r2SCAN gives ZrNiSiAs (P4/nmm) (remark: the magnetic order is undecided) a total magnetic moment of 0.00 μB/formula unit.
r2SCAN+rVV10 gives orthorhombic manganese dioxide (Pmmn) a net moment of 0.00 μB/formula unit.
PBEsol gives cubic BaOsGa<sub>3</sub> (Pm-3m) a net moment per formula unit of 0.00 μB.
PBEsol predicts that NiCu (P-6m2) (remark: doubtful) has a total magnetic moment of 0.16 μB per formula unit.